Calculated properties

crystal, symmetry, system, theory, remark, result
PdRbO6Br, "P312, no. 149", at the lattice parameters of CsPdO6Br, mBEEF, -, computed minimum vertical band gap 1.904 eV
Au2RbAs, "Cmcm, no. 63", -, r2SCAN+rVV10, has imaginary modes; without LO-TO splitting, highest phonon wavenumber at q = 0 (without LO–TO splitting) 272 cm-1
In3CuAgLa, "P-6m2, no. 187", -, PET-MAD-S 1.6 (machine-learned potential), -, K_0 84 GPa
amorphous Zn74Sn14Mg12 oxide, -, -, r2SCAN+rVV10, a learned potential made the glass, density 5.562 g/cm³; elastic modulus 107.118 GPa; mean coordination of the cations 4.480; average distance between bonded atoms 2.004 angstrom; formation energy -1.738 eV/atom